First-principles data

Compound; Symmetry; Functional; Result
Y10CdAg; I4/mmm, No. 139; vdW-DF3-opt1; unit cell volume (Z = 2) 686.5 Å³
Na2AuP; Cmcm, No. 63; DFT (r2SCAN); "unit cell volume 341.1 Å³; number of atoms in the cell 16"